DFT results

Ba2GeOZn in P21/m, monoclinic
functional: r²SCAN+rVV10
root mean square displacement (RMSD) of Ge along the crystallographic a axis at 298 K: 0.104 Å
rms displacement of Ge along the b axis at 298 K: 0.087 Å
rms displacement of Ge along c at 298 K: 0.124 Å
root mean square displacement (RMSD) of O along the crystallographic a axis at 298 K: 0.101 Å
rms displacement of O along the b axis at 298 K: 0.129 Å
rms displacement of O along c at 298 K: 0.153 Å

BaSr2Y6O12 in P-6
functional: r²SCAN
rms displacement of Ba along c at 298 K: 0.103 Å
rms thermal displacement of Ba atoms normal to the c axis at 298 K: 0.111 Å
rms displacement of Sr along c at 298 K: 0.071 Å
rms thermal displacement of Sr atoms normal to the c axis at 298 K: 0.082 Å
rms displacement of Y along c at 298 K: 0.061 Å
rms thermal displacement of Y atoms normal to the c axis at 298 K: 0.069 Å

CuGaLaO5Sr in Cm, monoclinic
functional: r²SCAN
root mean square displacement (RMSD) of O along the crystallographic a axis at 298 K: 0.098 Å
rms displacement of O along the b axis at 298 K: 0.096 Å
rms displacement of O along c at 298 K: 0.100 Å

Bi2PdRuZr2 in I-42d, tetragonal
functional: r²SCAN
rms displacement of Bi along c at 298 K: 0.070 Å
rms thermal displacement of Bi atoms normal to the c axis at 298 K: 0.071 Å

O5SiZn2 in Imm2, orthorhombic
functional: r²SCAN
root mean square displacement (RMSD) of Zn along the crystallographic a axis at 298 K: 0.091 Å
rms displacement of Zn along the b axis at 298 K: 0.090 Å
rms displacement of Zn along c at 298 K: 0.092 Å
root mean square displacement (RMSD) of Si along the crystallographic a axis at 298 K: 0.080 Å
rms displacement of Si along the b axis at 298 K: 0.074 Å
rms displacement of Si along c at 298 K: 0.075 Å

Bi2O10Se3 in C2/c, monoclinic
functional: r²SCAN
root mean square displacement (RMSD) of O along the crystallographic a axis at 298 K: 0.163 Å
rms displacement of O along the b axis at 298 K: 0.162 Å
rms displacement of O along c at 298 K: 0.145 Å

PS4Y in P-1, triclinic
functional: r²SCAN+rVV10
root mean square displacement (RMSD) of S along the crystallographic a axis at 298 K: 0.122 Å
rms displacement of S along the b axis at 298 K: 0.129 Å
rms displacement of S along c at 298 K: 0.137 Å

GaIn3Sb4 in I-42m, tetragonal
functional: r²SCAN+rVV10
rms displacement of In along c at 298 K: 0.123 Å
rms thermal displacement of In atoms normal to the c axis at 298 K: 0.123 Å
rms displacement of Ga along c at 298 K: 0.116 Å
rms thermal displacement of Ga atoms normal to the c axis at 298 K: 0.117 Å
rms displacement of Sb along c at 298 K: 0.111 Å
rms thermal displacement of Sb atoms normal to the c axis at 298 K: 0.111 Å

SrGeO3 in C2/c
functional: r²SCAN
root mean square displacement (RMSD) of Sr along the crystallographic a axis at 298 K: 0.113 Å
rms displacement of Sr along the b axis at 298 K: 0.096 Å
rms displacement of Sr along c at 298 K: 0.108 Å
root mean square displacement (RMSD) of Ge along the crystallographic a axis at 298 K: 0.074 Å
rms displacement of Ge along the b axis at 298 K: 0.094 Å
rms displacement of Ge along c at 298 K: 0.077 Å

CoSc2Si2 in C2/m, monoclinic
functional: r²SCAN
root mean square displacement (RMSD) of Si along the crystallographic a axis at 298 K: 0.074 Å
rms displacement of Si along the b axis at 298 K: 0.066 Å
rms displacement of Si along c at 298 K: 0.069 Å

Al2MgSe4 in R-3m, rhombohedral
functional: r²SCAN+rVV10
rms displacement of Mg along c at 298 K: 0.129 Å
rms thermal displacement of Mg atoms normal to the c axis at 298 K: 0.114 Å
rms displacement of Al along c at 298 K: 0.106 Å
rms thermal displacement of Al atoms normal to the c axis at 298 K: 0.099 Å
rms displacement of Se along c at 298 K: 0.104 Å
rms thermal displacement of Se atoms normal to the c axis at 298 K: 0.101 Å

low-temperature tetragonal NiO4Pr2
functional: r²SCAN+U
rms displacement of Pr along c at 298 K: 0.059 Å
rms thermal displacement of Pr atoms normal to the c axis at 298 K: 0.077 Å
rms displacement of Ni along c at 298 K: 0.091 Å
rms thermal displacement of Ni atoms normal to the c axis at 298 K: 0.056 Å
rms displacement of O along c at 298 K: 0.087 Å
rms thermal displacement of O atoms normal to the c axis at 298 K: 0.092 Å

Fe4TeSe3 in Amm2
functional: r²SCAN+rVV10
root mean square displacement (RMSD) of Se along the crystallographic a axis at 298 K: 0.112 Å
rms displacement of Se along the b axis at 298 K: 0.112 Å
rms displacement of Se along c at 298 K: 0.119 Å

Ge2Mg6Si in Immm, orthorhombic
functional: r²SCAN
root mean square displacement (RMSD) of Si along the crystallographic a axis at 298 K: 0.085 Å
rms displacement of Si along the b axis at 298 K: 0.084 Å
rms displacement of Si along c at 298 K: 0.082 Å

Ba3IrNaO6 in R-3c, rhombohedral
functional: r²SCAN
rms displacement of O along c at 298 K: 0.087 Å
rms thermal displacement of O atoms normal to the c axis at 298 K: 0.091 Å

Ga4O9V2 in P-3c1, trigonal
functional: r²SCAN+U
rms displacement of Ga along c at 298 K: 0.066 Å
rms thermal displacement of Ga atoms normal to the c axis at 298 K: 0.063 Å
rms displacement of V along c at 298 K: 0.059 Å
rms thermal displacement of V atoms normal to the c axis at 298 K: 0.062 Å
rms displacement of O along c at 298 K: 0.074 Å
rms thermal displacement of O atoms normal to the c axis at 298 K: 0.071 Å

Ca2FeNbO6 in P21/c
functional: r²SCAN+U
root mean square displacement (RMSD) of Ca along the crystallographic a axis at 298 K: 0.082 Å
rms displacement of Ca along the b axis at 298 K: 0.081 Å
rms displacement of Ca along c at 298 K: 0.085 Å
root mean square displacement (RMSD) of Fe along the crystallographic a axis at 298 K: 0.065 Å
rms displacement of Fe along the b axis at 298 K: 0.064 Å
rms displacement of Fe along c at 298 K: 0.063 Å

Sr(H2PO2)2 in C2/c
functional: r²SCAN+rVV10
root mean square displacement (RMSD) of Sr along the crystallographic a axis at 298 K: 0.152 Å
rms displacement of Sr along the b axis at 298 K: 0.098 Å
rms displacement of Sr along c at 298 K: 0.098 Å
root mean square displacement (RMSD) of H along the crystallographic a axis at 298 K: 0.188 Å
rms displacement of H along the b axis at 298 K: 0.195 Å
rms displacement of H along c at 298 K: 0.197 Å

Ba4Ir3NbO12 in R-3m
functional: r²SCAN
rms displacement of Ba along c at 298 K: 0.091 Å
rms thermal displacement of Ba atoms normal to the c axis at 298 K: 0.080 Å
rms displacement of Ir along c at 298 K: 0.052 Å
rms thermal displacement of Ir atoms normal to the c axis at 298 K: 0.055 Å
rms displacement of Nb along c at 298 K: 0.055 Å
rms thermal displacement of Nb atoms normal to the c axis at 298 K: 0.056 Å

NiO6SbSr2 in I4/m, tetragonal
functional: r²SCAN+U
rms displacement of Sr along c at 298 K: 0.082 Å
rms thermal displacement of Sr atoms normal to the c axis at 298 K: 0.078 Å
rms displacement of Ni along c at 298 K: 0.071 Å
rms thermal displacement of Ni atoms normal to the c axis at 298 K: 0.053 Å
rms displacement of Sb along c at 298 K: 0.052 Å
rms thermal displacement of Sb atoms normal to the c axis at 298 K: 0.054 Å

CrMnO8P2 in P21/m, monoclinic
functional: r²SCAN+U
root mean square displacement (RMSD) of P along the crystallographic a axis at 298 K: 0.068 Å
rms displacement of P along the b axis at 298 K: 0.066 Å
rms displacement of P along c at 298 K: 0.060 Å
root mean square displacement (RMSD) of O along the crystallographic a axis at 298 K: 0.081 Å
rms displacement of O along the b axis at 298 K: 0.087 Å
rms displacement of O along c at 298 K: 0.080 Å

CuPPtS2 in Cmc21, orthorhombic
functional: r²SCAN
root mean square displacement (RMSD) of Cu along the crystallographic a axis at 298 K: 0.102 Å
rms displacement of Cu along the b axis at 298 K: 0.090 Å
rms displacement of Cu along c at 298 K: 0.102 Å
root mean square displacement (RMSD) of Pt along the crystallographic a axis at 298 K: 0.057 Å
rms displacement of Pt along the b axis at 298 K: 0.057 Å
rms displacement of Pt along c at 298 K: 0.057 Å

CrCu2GaO4 in P-3m1, trigonal
functional: r²SCAN+U
rms displacement of O along c at 298 K: 0.063 Å
rms thermal displacement of O atoms normal to the c axis at 298 K: 0.071 Å

O2Sm2Te in I4/mmm, tetragonal
functional: r²SCAN
rms displacement of Sm along c at 298 K: 0.077 Å
rms thermal displacement of Sm atoms normal to the c axis at 298 K: 0.072 Å
rms displacement of O along c at 298 K: 0.091 Å
rms thermal displacement of O atoms normal to the c axis at 298 K: 0.074 Å
rms displacement of Te along c at 298 K: 0.094 Å
rms thermal displacement of Te atoms normal to the c axis at 298 K: 0.113 Å